DFT results

MgNiGeO4 (Imma), at 300 K; r2SCAN+U; κ_ph: 33 W/m-K; isotopically pure lattice thermal conductivity: 34 W/m-K; lattice thermal conductivity of a polycrystal with 100 nm grains: 14 W/m-K; phonon thermal diffusivity: 11 mm²/s; isochoric heat capacity per unit volume: 3.01 MJ/(m³ K); heat-capacity-weighted anharmonic linewidth (% of frequency): 0.86
monoclinic CsLiSiP2 (No. 12); r2SCAN+SOC; SOC-induced valence-band spin splitting: 0.00 meV; valence-band spin-splitting coefficient α: 0.00 eV Å; conduction-band spin splitting: 0.00 meV; spin-splitting parameter α of the conduction band: 0.00 eV Å
monoclinic Cu3Ti(PO4)4 (No. 6); r2SCAN meta-GGA; average volume per atom: 12.3 Å3/atom
orthorhombic Ni3O(OH)4(100) slab (No. 62); r2SCAN+U; surface energy γ: 0.34 J m-2
monoclinic Ni3(PO4)2·8H2O (No. 12); r2SCAN+U+rVV10 and HSE06; frequency of the most intense IR-active phonon: 3189 cm^-1; intensity of the strongest infrared line: 6970 km/mol; combined IR intensity of all vibrational modes: 37506 km/mol; highest infrared-active longitudinal optical mode frequency: 3528 cm^-1
Mg2AlVO6 (R3); r2SCAN+SOC; SOC-induced valence-band spin splitting: 20 meV; conduction-band spin splitting: 8 meV
hexagonal K6AgAuO2 (No. 187); DFT (PBEsol); formation energy: -0.59 eV atom⁻¹
Ba4BiInO8 (Cmmm), neutral In vacancy, In-rich; r2SCAN meta-GGA; defect formation energy without geometry optimisation: 8.91 eV; change in net magnetic moment: 1 μB
4H SiC(11-20) on P63mc AlN(11-20); r2SCAN+rVV10 with HSE06 band edges; ΔE_v (SiC relative to AlN): 2.00 eV; ΔE_c (SiC relative to AlN): -0.502 eV
Mn5GaS8 (F-43m); r2SCAN meta-GGA; Mn 3d electron count per atom (filled states): 5.3; occupied Mn 3d band center relative to the Fermi level: -3.20 eV; Ga 4s electron count per atom (filled states): 1.0; occupied Ga 4s band center relative to the Fermi level: -8.64 eV; Ga 4p electron count per atom (filled states): 1.7; S 3p electron count per atom (filled states): 4.8
monoclinic GaTaO4 (No. 12), hole-type charge carriers; HSE06+SOC (remark: The holes are so heavy that they may hop rather than move in bands, which the calculation assumes); Seebeck coefficient at 300 K and a carrier concentration of 1e+18 cm⁻³: 805 μV K⁻¹; Seebeck coefficient at 300 K and a carrier concentration of 1e+19 cm⁻³: 606 μV K⁻¹; Seebeck coefficient at 300 K and a carrier concentration of 1e+20 cm⁻³: 408 μV K⁻¹; Seebeck coefficient at 300 K and a carrier concentration of 1e+21 cm⁻³: 212 μV K⁻¹
amorphous Ti56Zr32Al12; r2SCAN meta-GGA (remark: a learned potential made the glass; some cells are partly ordered); harmonic lattice specific heat C_V at 100 K: 0.254 J/(g K); harmonic lattice specific heat C_V at 150 K: 0.327 J/(g K); harmonic lattice specific heat C_V at 200 K: 0.363 J/(g K); harmonic lattice specific heat C_V at 250 K: 0.382 J/(g K); harmonic lattice specific heat C_V at 300 K: 0.393 J/(g K); harmonic lattice specific heat C_V at 400 K: 0.405 J/(g K)